Task: estimate the DFT (r2SCAN) result for Zn2(AsO4)(OH) [P-1].
Answer: mean Bader basin volume V_Bader of Zn 10.1 Å^3, mean Bader basin volume V_Bader of H 2.1 Å^3, mean Bader basin volume V_Bader of As 7.5 Å^3 and mean Bader basin volume V_Bader of O 14.6 Å^3

Task: estimate the DFT (r2SCAN) result for Sc3Rh3Ga8 [Immm].
Answer: CIELAB lightness 77, a* coordinate in CIELAB color space 0.00, colour coordinate b* -1 and colour coordinate C* (CIELAB) 1

Q: What does DFT (r2SCAN) give for Sr6AlIr2O12 [C2/m] (at 300 K)?
A: The force from third-order IFCs as % of that from second-order IFCs at classical thermal displacements is 15 and the four-phonon scattering as a percentage of all scattering of heat-carrying phonons is 9.

Task: estimate the hybrid DFT (HSE06) result for CeAg3Br8 [R-3m].
Answer: calculated energy gap for one spin direction 1.60 eV

Task: estimate the hybrid DFT (HSE06) result for Cs2NpPu2Se6 [C2/m].
Answer: calculated VBM–CBM gap 1.76 eV

Task: estimate the r2SCAN + spin-orbit coupling result for CsFeBr4 [Pnma].
Answer: anisotropy constant K 0.061 MJ/m³ and magnetic anisotropy ΔE 0.083 meV per magnetic atom

Q: What does TPSSh give for Ba2UCrO6 [Fm-3m]?
A: The calculated VBM–CBM gap is 2.68 eV.

Q: What does HSE06 + spin-orbit coupling give for electron carriers in TiCoP [Pnma]?
A: The Seebeck coefficient (1e+18 cm⁻³ doping, 300 K) is -10 μV K⁻¹, the Seebeck coefficient (1e+19 cm⁻³ doping, 300 K) is -10 μV K⁻¹, the Seebeck coefficient (1e+20 cm⁻³ doping, 300 K) is -15 μV K⁻¹ and the Seebeck coefficient (1e+21 cm⁻³ doping, 300 K) is -30 μV K⁻¹.

Task: estimate the DFT (r2SCAN) result for Sr8AuIn2 [C2/m].
Answer: closest Sr–Au contact distance 3.32 Å and closest Sr–In contact distance 3.39 Å

Q: What does PBE0 give for a Ga–Ta defect pair (GaSn–TaSn) in tetragonal rutile tin dioxide?
A: The pairing energy for Ga_Sn^0 + Ta_Sn^+1 → (Ga_Sn–Ta_Sn)^+1 (positive = bound) is 0.20 eV and the pairing energy for Ga_Sn^-1 + Ta_Sn^+1 → (Ga_Sn–Ta_Sn)^0 (positive = bound) is 0.55 eV.

Q: What does DFT (r2SCAN) give for K2(HF)4(HF2)F [P2_1/c]?
A: The RMS atomic displacement (F, a axis, 298 K) is 0.178 Å, the rms displacement u_rms of F along [010] at T = 298 K is 0.198 Å and the rms vibrational amplitude of fluorine in the c direction at 298 K is 0.187 Å.

Q: What does DFT (r2SCAN) give for the (010) surface of TiCu3 [Pmmn]?
A: The E_vac − E_F is 4.55 eV.

Task: estimate the DFT (PBEsol) result for Yb2Ni12As7 [P-6].
Answer: density of states within about 0.4 eV of the Fermi energy 1.275 states/eV per atom

Q: What does r2SCAN with hybrid band edges give for InP covered by amorphous Al2Si2O7 (remark: a learned potential made the glass; this method failed its lab check)?
A: The conduction band discontinuity ΔE_c (positive if higher in Al2Si2O7) is 4.414 eV and the valence band discontinuity ΔE_v (positive if higher in InP) is 2.811 eV.

Task: estimate the DFT (r2SCAN) result for Ni5Ga4Al [P4/mmm].
Answer: mean atoms-in-molecules (AIM) charge on Ni -0.64 e, mean atoms-in-molecules (AIM) charge on Ga 0.33 e and mean atoms-in-molecules (AIM) charge on Al 1.90 e

Q: What does DFT (r2SCAN) give for KLiMoO4·H2O [Pbca]?
A: The electron effective mass along the b axis is 11 m₀, the electron effective mass along the c axis is 15 m₀ and the effective electron mass in the a direction is 24 m₀.

Task: estimate the DFT (r2SCAN) result for Sr2CaMg3 [P4/mmm].
Answer: (ρλ)_c 13.86 10⁻¹⁶ Ω m²

Q: What does SevenNet-l3i5 (machine-learned potential) give for Sc4Ru3Ga [R-3m]?
A: The C44 is 31.78 GPa, the Poisson's ratio from the Hill-averaged bulk and shear moduli is 0.400, the v_L (polycrystal) is 4.974 km/s, the transverse acoustic velocity v_T in polycrystalline form is 2.030 km/s and the θ_D from the mean sound velocity is 266.0 K.

Task: estimate the DFT (r2SCAN) result for VFe2Pt6 [Fmmm].
Answer: calculated VBM–CBM gap 0.00 eV

Q: What does DFT (r2SCAN) give for a (001)-oriented surface of SrPd5Bi2 [Immm] (5.7 Å film)?
A: The average nearest-neighbour interatomic distance is 2.761 Å, the film thickness t from the outermost nuclear positions is 5.358 Å and the shortest interatomic distance d_min is 2.679 Å.

Task: estimate the DFT (r2SCAN) result for V substituting for Nb in TaNbWCo9 [C2] (1 in 4).
Answer: density of states within about 0.4 eV of the Fermi energy 0.764 states/eV per atom

Task: estimate the r2SCAN+rVV10 result for NaHS4 [P-1].
Answer: energy above the convex hull 67 meV per atom, cohesion energy 2.97 eV per atom and mass density 1.87 g/cm3

Q: What does DFT (r2SCAN) give for Pd3Ag2Se2 [C2/m]?
A: The partial DOS of Pd 4d states at E_F per eV and Pd atom is 0.38, the partial DOS of Ag 4d states at E_F per eV and Ag atom is 0.054 and the partial DOS of Se 4p states at E_F per eV and Se atom is 0.51.

Q: What does PET-MAD-S 1.6+D3(BJ) (machine-learned potential) give for Ga3BSb4 [P-4m2]?
A: The minimum optical phonon frequency ω_min at the Γ point (imaginary modes negative) is 56.95 1/cm.